| compound | space group | method | bulk elastic modulus [GPa] |
|---|---|---|---|
| YLaAsTe | R3m | r²SCAN+rVV10 | 70 |
| Pd2Si | Fm-3m | r²SCAN | 175 |
| Ir3PdGe4 | Pm | r²SCAN | 177 |
| Ru2CeCP | Cmcm | r²SCAN+rVV10 | 195 |